## RuZn3Cd3 (C2/m)
WC results
remark: doubtful: it includes the strain energy of another functional's geometry
energy of mixing from RuZn6 and RuCd6 in the Fm-3m structure: 67.09 meV/atom